Task: estimate the PET-OMAD-S (machine-learned potential) result for PtCdF6 (R-3).
Answer: lowest optical phonon at the zone centre (negative if imaginary) 110.1 cm⁻¹, mean linear thermal expansion coefficient at 300 K 10.91 10⁻⁶/K, mean Grüneisen parameter at 300 K 0.341, heat capacity at constant pressure at 300 K 167.52 J/(mol K) and entropy at 298.15 K 218.24 J/(mol K)

Task: estimate the PBEsol result for Pb3STe2 (P-3m1).
Answer: lowest optical phonon at the zone centre (negative if imaginary) 42.48 cm⁻¹, mean linear thermal expansion coefficient at 300 K 19.69 10⁻⁶/K, thermal expansion coefficient across the c axis at 300 K 20.38 10⁻⁶/K, thermal expansion coefficient along the c axis at 300 K 18.32 10⁻⁶/K, mean Grüneisen parameter at 300 K 2.179 and heat capacity at constant pressure at 300 K 153.00 J/(mol K)

Q: What does PBEsol give for CdCaC2O6 (R-3)?
A: The mean linear thermal expansion coefficient at 300 K is 7.599 10⁻⁶/K, the mean Grüneisen parameter at 300 K is 0.855, the heat capacity at constant pressure at 300 K is 162.5 J/(mol K) and the entropy at 298.15 K is 190.2 J/(mol K).

Q: What does PBEsol give for CsCl-type AlCo?
A: The mean linear thermal expansion coefficient at 300 K is 9.070 10⁻⁶/K, the mean Grüneisen parameter at 300 K is 1.666, the heat capacity at constant pressure at 300 K is 43.84 J/(mol K) and the entropy at 298.15 K is 42.00 J/(mol K).
Measurements on it find a standard entropy of 54.4 J/(mol K) (cubic, 298 K).